First-principles data

Crystal & Space group & Functional & Result \\
\hline
double perovskite Cs2CuBiCl6 & Fm-3m & GGA-PBEsol & unit cell volume 1113 Å³; number of atoms in the cell 40 \\
Sc3AlN4 & Pmmm & PET-OMat-S (machine-learned potential) & unit cell volume 86.80 Å³; number of formula units Z 1; volume per atom 10.85 Å³ \\
CaLiAs & I4/mmm & r²SCAN & unit cell volume (Z = 4) 262.4 Å³ \\
ScGeTe3 & P-31m & r2SCAN+D3(BJ) & unit cell volume 310.7 Å³; number of formula units Z 2 \\
strontium rhodium gallium antimonide (Sr2Rh4GaSb3) & P-4m2 & r²SCAN & unit cell volume 212.0 Å³; number of atoms in the cell 10; volume per atom 21.20 Å³ \\
zirconium nickel silicide (Zr2NiSi3) & P63/mmc & GGA-PBEsol & unit cell volume 173.0 Å³; number of formula units Z 2 \\
Bi8SeS5Te6 & Pm & rev-vdW-DF2 & unit cell volume 608.3 Å³; number of formula units Z 1 \\
Ba2Mg3Ag intermetallic & R-3m & SevenNet-l3i5 (machine-learned potential) & unit cell volume (hexagonal axes, Z = 3) 571.3 Å³ \\
Zn2As2O7 & C2/m & MACE-MPA-0+D3(BJ) (machine-learned potential) & unit cell volume 269.4 Å³; number of atoms in the cell 22 \\
TaMo3S6Te2 & Cm & r2SCAN+D3(BJ) & unit cell volume (Z = 2) 482.7 Å³; volume per atom 20.11 Å³ \\
CaAlInO4 & P21/m & optB86b-vdW & unit cell volume (Z = 2) 171.7 Å³; volume per atom 12.27 Å³ \\
D019 Ti3Ga & P63/mmc & GGA-PBE & unit cell volume 130.7 Å³; number of formula units Z 2; volume per atom 16.34 Å³ \\
Lu7InO12 & Pm & GGA-PBEsol & unit cell volume (20 atoms) 236.1 Å³; volume per atom 11.81 Å³ \\
calcium tantalum oxide (Ca2TaO4) & I4/mmm & MACE-MPA-0 (machine-learned potential) & unit cell volume 193.8 Å³; number of atoms in the cell 14 \\
strontium platinum germanide (SrPtGe3) & I4mm & r²SCAN & unit cell volume (Z = 2) 206.0 Å³ \\
Nb4CuGa & I422 & r²SCAN & unit cell volume 198.6 Å³; number of formula units Z 2 \\